Simulation summary

Task: estimate the self-consistent phonons (a learned potential corrected by r2SCAN, on DFT's structure as the potential relaxed it when warm) result for cubic lithium zinc antimonide (LiZnSb) (temperature: 300).
Answer: vibrational free energy at 300 K by SCPH in a potential corrected to r2SCAN -23.6 meV per atom, vibrational entropy at 300 K by SCPH in a potential corrected to r2SCAN 103.5 J/(mol K), temperature from which it is stable by SCPH in a potential corrected to r2SCAN 0.0 K and anharmonicity σ, without zero-point motion, at 300 K by SCPH in a potential corrected to r2SCAN 0.29

Q: What does self-consistent phonons (a learned potential corrected by r2SCAN, on DFT's structure as the potential relaxed it when warm) give for Li5 Na3 O8 Si2 [I4₁] (temperature: 300)?
A: The vibrational free energy at 300 K by SCPH in a potential corrected to r2SCAN is 56.1 meV per atom, the vibrational entropy at 300 K by SCPH in a potential corrected to r2SCAN is 295 J/(mol K) and the anharmonicity σ, without zero-point motion, at 300 K by SCPH in a potential corrected to r2SCAN is 0.21.